| formula | space group | case | functional | remark | ΔE_sub [eV] |
|---|---|---|---|---|---|
| ZrCrNi4 | F-43m, No. 216 | niobium replacing zirconium (Nb_Zr), 1/4 substitution | r2SCAN meta-GGA | not the ground state | 0.81 |
| KNaMg2Bi2 | P4mm | As substituting for Bi (site 1 of 2), 1 in 8 | AM05 | - | -0.45 |
| K2SrZn2S4 | C2/m, No. 12 | selenium replacing sulfur (Se_S) (3-fold site), 1/24 substitution | MACE-MPA-0 (machine-learned potential) | - | 0.09 |
| NbWMoS6 | P3m1, No. 156 | antimony replacing sulfur (Sb_S) (site 1 of 6), 1/24 substitution | HSE06+D3(BJ) | - | 2.06 |